Simulation summary

Task: estimate the r2SCAN+rVV10 result for CsPuBr6 (R-3m).
Answer: NN Pu–Br separation 2.68 Å and NN Cs–Br separation 3.79 Å

Task: estimate the r2SCAN+rVV10 with HSE06 band edges result for a bcc W (110) contact on orthorhombic Ag$_{2}$BaSnS$_{4}$ (010) (remark: this method failed a lab check: a barrier's change between two metals on one substrate).
Answer: n-SBH 0.972 eV and p-SBH 0.349 eV

Q: What does DFT (r2SCAN) give for Cr$_{4}$ZnSe$_{8}$ (F$\bar{4}$3m) (remark: metallic, and in good metals electrons carry most of the heat)?
A: The bulk-to-shear modulus ratio is 2.01, the P-wave velocity V$_{P}$ is 4.18 km s⁻¹, the transverse speed of sound is 2.29 km s⁻¹, the Debye velocity is 2.55 km s⁻¹, the θ$_{D}$ is 274 K and the glass limit of κ$_{lat}$ is 0.64 W/(m·K).

Task: estimate the r2SCAN+D3(BJ)-ATM result for the Al$_{3}$CuY$_{2}$ (10$\bar{1}$0) surface (P6$_{3}$/mmc) (14.3 Å film).
Answer: work function φ 3.2 eV

Task: estimate the DFT (r2SCAN) result for Al$_{3}$Ni$_{2}$V (P4/mmm) (remark: metallic, and in good metals electrons carry most of the heat).
Answer: Wiedemann–Franz estimate of the electron thermal conductivity in PBEsol at room temperature 46 W/(m·K), bulk-to-shear modulus ratio 1.67, P-wave velocity V$_{P}$ 6.92 km s⁻¹, transverse speed of sound 3.99 km s⁻¹, Debye velocity 4.43 km s⁻¹, θ$_{D}$ 565 K and glass limit of κ$_{lat}$ 1.5 W/(m·K)

Task: estimate the DFT (LDA) result for CsPbBiI6 (P312) (remark: doubtful: it relaxed to a cell whose proportions differ from the given one's by over 8%; without LO-TO splitting).
Answer: highest phonon wavenumber at q = 0 (without LO–TO splitting) 127 cm-1

Task: estimate the hybrid DFT (HSE06) result for a F substitutional on Te (F$_\text{Te}$) in ordered MgTe$_{0.5}$S$_{0.5}$ (P3m1).
Answer: charge-state transition level (−/+) referenced to the VBM 2.20 eV and charge-state transition level (−/+) under the CBM 0.20 eV

Q: What does r2SCAN+rVV10 with HSE06 band edges give for an orthorhombic TiSi (210) contact on rhombohedral B (01$\bar{1}$2) (remark: this method failed a lab check: a barrier's change between two metals on one substrate)?
A: The n-SBH is 1.31 eV and the p-SBH is 0.74 eV.

Q: What does r2SCAN+rVV10 give for LiSeBr$_{4}$ (P$\bar{1}$)?
A: The formation energy per atom is -0.6 eV per atom.

Task: estimate the DFT (PBEsol) result for Be$_{2}$MgSeS$_{2}$ (Cc) (-2.4% uniaxial strain along [001]).
Answer: min. optical phonon freq. at Γ (imag. as negative) 84.90 cm-1

Task: estimate the r2SCAN+rVV10 result for the Sr$_{5}$BaTe$_{6}$ (131) surface (C2/m) (outermost layer Sr5BaTe6, subsurface Sr5BaTe6, from the bulk band edges).
Answer: conduction band minimum below the vacuum level 2.6 eV

Q: What does DFT (r2SCAN) give for In$_{4}$CoCa (Cmcm)?
A: The PDOS(E$_{F}$) of calcium 3d orbitals per eV per atom of Ca is 0.30, the PDOS(E$_{F}$) of cobalt 3d orbitals per eV per atom of Co is 0.86, the PDOS(E$_{F}$) of indium 5s orbitals per eV per atom of In is 0.057 and the PDOS(E$_{F}$) of indium 5p orbitals per eV per atom of In is 0.29.

Q: What does DFT (r2SCAN) give for Na5AmO6 (C2/m)?
A: The root-mean-square displacement of Na along one axis at 298 K is 0.123 Å, the root-mean-square displacement of Am along one axis at 298 K is 0.066 Å and the root-mean-square displacement of O along one axis at 298 K is 0.089 Å.

Q: What does r2SCAN+U+rVV10 give for CsRbCo2Cl8 (P-1)?
A: The Néel temperature T$_{N}$ is 9.1 K, the mean-field estimate of the ordering temperature is 16 K, the Curie–Weiss temperature is -20 K, the width of the magnon spectrum is 2.8 meV, the maximum spin-wave velocity is 2.0 km s⁻¹ and the lowest magnon velocity is 0.50 km s⁻¹.

Task: estimate the r2SCAN+rVV10 result for La6As2TeS3 (C2/m).
Answer: small-sphere absorption in water over the 400–700 nm range 12 μm²/μm³ and small-sphere absorption in water over the 700–1350 nm range 26 μm²/μm³

Q: What does hybrid DFT (HSE06) give for CsI$_{2}$ (C2/m)?
A: The theoretical direct band gap is 2.631 eV.